CrNiRuAl [F-43m]
functional: r2SCAN meta-GGA
ΔE_hull: 51 meV atom⁻¹
cohesion energy: 4.85 eV/atom
N(E_F): 0.46 per eV per atom
bare electronic specific heat coefficient γ: 4.28 mJ/(mol K²)
theoretical density: 7.87 g cm⁻³